compound	space group	functional	remark	result
Ba₂La₄CuPtO₁₀	Cmmm	r2SCAN+U+rVV10	the magnetic order is undecided	magnetic moment per formula unit 1.00 μB
Au₁₂S₃Br₄	Fmm2	r2SCAN+rVV10	-	total magnetic moment per formula unit 0.00 μB
AcNbO₄	P2₁/c	r2SCAN+rVV10	-	magnetic moment 0.00 μB/formula unit
BaB4O7	R32	r2SCAN meta-GGA	-	total magnetization 0.00 μB per formula unit